formula & symmetry & case & theory & remark & result \\
\hline
V-Ru-Ir compound V5Ru4Ir & P4/mmm, no. 123 & - & r²SCAN + spin-orbit coupling & - & spin contribution to the magnetization 0.16 T \\
ZrRhZn & Cmcm & - & DFT (r2SCAN) & - & EFG tensor eigenvalue V_zz for Zn 7.89 ×10²¹ V/m²; EFG asymmetry parameter η at the Zn site 0.43; magnitude of e²qQ/h at the Zn site 23.3 MHz; highest nuclear quadrupole resonance frequency of zinc 6.75 MHz \\
Y-Pd compound Y3Pd2 & R-3, no. 148 & - & DFT (r2SCAN) & - & calculated band-gap energy 0.00 eV \\
Ti3Pd5 contact to ZnSe(001) & - & - & r²SCAN with HSE06 band edges & this method failed its lab check & electron injection barrier 1.06 eV; hole injection barrier 1.23 eV \\
Pnma SnSe(100) on P63/mmc InSe(0001) & - & - & r²SCAN+rVV10 with HSE06 band edges & - & barrier height for holes going from SnSe to InSe 0.948 eV; barrier height for electrons going from InSe to SnSe 0.809 eV \\
La3Au7Si4 & C2/m & - & DFT (r2SCAN) & - & ε_1 at 633 nm -0.49; imaginary part of the relative permittivity at 633 nm 22 \\
HfOSe & P213 & electrons & HSE06 + spin-orbit coupling & - & maximum power factor per unit relaxation time (PF/τ) for Seebeck magnitudes ≥ 100 μV/K at room temperature 16 ×10¹⁰ W/(m K² s) \\
CoP3Si3 & P21, no. 4 & (0 0 1) face, top layer Si, then SiP & DFT (r2SCAN) & - & surface energy σ 1.46 J/m² \\
CuZn3InS5 (copper zinc indium sulfide) & P1, no. 1 & electron transport & HSE06 + spin-orbit coupling & - & thermopower S with 1e+18 carriers/cm³ at room temperature -292 uV/K; thermopower S with 1e+19 carriers/cm³ at room temperature -120 uV/K; thermopower S with 1e+20 carriers/cm³ at room temperature -32 uV/K \\
Na2LiI3 (sodium lithium iodide) & Immm, no. 71 & - & hybrid DFT (HSE06) & - & calculated band-gap energy 4.88 eV \\
CuCoMn4S8 (copper cobalt manganese sulfide) & F-43m, no. 216 & - & DFT (r2SCAN) & - & net magnetization 0.86 μ_B/atom \\
amorphous Zn50Ga23Sn15W12 oxide & - & - & r²SCAN+rVV10 & a learned potential made the glass; this method failed its lab check; its conductivities tend to be low & Allen-Feldman thermal conductivity at 100 K 0.424 W m⁻¹ K⁻¹; Allen-Feldman thermal conductivity at 150 K 0.549 W m⁻¹ K⁻¹; Allen-Feldman thermal conductivity at 200 K 0.631 W m⁻¹ K⁻¹; Allen-Feldman thermal conductivity at 250 K 0.687 W m⁻¹ K⁻¹; Allen-Feldman thermal conductivity at 400 K 0.775 W m⁻¹ K⁻¹; Allen-Feldman thermal conductivity at 500 K 0.802 W m⁻¹ K⁻¹ \\
Zr-Bi compound Zr7Bi2 & P-62m, no. 189 & - & DFT (r2SCAN) & - & EFG tensor eigenvalue V_zz for Bi 5.37 ×10²¹ V/m²; EFG asymmetry parameter η at the Bi site 0.00; magnitude of e²qQ/h at the Bi site 54.8 MHz; highest nuclear quadrupole resonance frequency of bismuth 9.14 MHz \\
V-Pt compound VPt8 & I4/mmm, no. 139 & - & PET-OMat-S (machine-learned potential) & - & enthalpy of formation -0.28 eV atom⁻¹ \\
YTc2 & Pbcm & - & DFT (r2SCAN) & - & theoretical density 8.56 g/cm³; energy relative to competing phases -140 meV/atom; E_coh 5.72 eV atom⁻¹; DOS at the Fermi level 0.87 per eV per atom \\
Mg3PuN4 (magnesium plutonium nitride) & P2/c, no. 13 & - & DFT (r2SCAN) & - & theoretical density 6.83 g/cm³; energy relative to competing phases 43 meV/atom; E_coh 4.48 eV atom⁻¹ \\
Mo2SSe2Te3W & Cm, no. 8 & - & rev-vdW-DF2 & doubtful & electron effective mass 0.65 m_e \\
C18H14N4O2S & P-1 & - & r²SCAN+rVV10 & - & nearest-neighbour bond length d(C–H) 1.08 Å; nearest-neighbour bond length d(O–N) 1.23 Å; nearest-neighbour bond length d(C–N) 1.33 Å; distance between nearest carbon atoms 1.38 Å; nearest-neighbour bond length d(C–S) 1.77 Å \\
Zr-Fe-Ir-In compound ZrFeIrIn & F-43m, no. 216 & - & SCAN & - & enthalpy of formation -0.44 eV atom⁻¹ \\
Pd3Bi2Se2 (palladium bismuth selenide) & C2/m, no. 12 & - & DFT (r2SCAN) & - & bulk modulus B_0 59 GPa \\
ScNiB4 (scandium nickel boride) & Pbam, no. 55 & (1 0 0) face, top layer B, then ScNiB2 & DFT (r2SCAN) & - & workfunction 4.80 eV \\
CaMgSn & P21/m & - & DFT (r2SCAN) & - & bulk modulus B_0 44 GPa \\
Sc-Co-Al compound ScCo4Al8 & I4/mmm, no. 139 & - & DFT (r2SCAN) & - & nearest-neighbour bond length d(Co–Al) 2.47 Å; nearest-neighbour bond length d(Sc–Al) 2.86 Å \\
NOZr3 & R-3, no. 148 & - & DFT (r2SCAN) & - & average partial charge on zirconium by Bader partitioning 1.13 e; average partial charge on oxygen by Bader partitioning -1.49 e; average partial charge on nitrogen by Bader partitioning -1.91 e \\
Sr3Pd2Si4 (strontium palladium silicide) & C2/m, no. 12 & - & DFT (r2SCAN) & - & DOS(E_F) 0.32 per eV per atom \\
F13GaSb4 & I-4, no. 82 & - & DFT (r2SCAN) & - & electron effective mass 1.70 m_e \\
YIr3B (yttrium iridium boride) & Cm, no. 8 & NM calculation & DFT (r2SCAN) & - & enthalpy of formation -0.72 eV atom⁻¹ \\
Pd2AuF8 (palladium gold fluoride) & C2/m, no. 12 & - & hybrid DFT (HSE06) & - & calculated minimum vertical gap between the valence and conduction bands 2.12 eV \\
Bi3Se4 (bismuth selenide) & R-3m, no. 166 & [0001] axis strained uniaxially by +2% & r²SCAN+D3(BJ) & - & D(E) averaged from about 0.2 eV below to about 0.2 eV above E_F 0.380 states/eV per atom; strain energy 0.663 meV/atom; uniaxial stress (tension positive) 0.411 GPa \\
PuRuSb (plutonium ruthenium antimonide) & P-62m, no. 189 & - & DFT (r2SCAN) & - & (ρλ)_max (worst transport axis) 45.3 ×10⁻¹⁶ Ω m²; transport spin polarization P_t -66 % \\
Ti-Ag compound TiAg & Pm-3m, no. 221 & - & PBEsol+DMFT & - & maximum long-time d-shell magnetic moment in the paramagnetic phase 0.779 μB; max. instantaneous d moment 1.819 μB; mass enhancement m*/m 1.781 \\
ordered Zr0.75Ti0.25N & I4/mmm, no. 139 & - & PBEsol+DMFT & - & maximum long-time d-shell magnetic moment in the paramagnetic phase 0.190 μB; max. instantaneous d moment 1.454 μB \\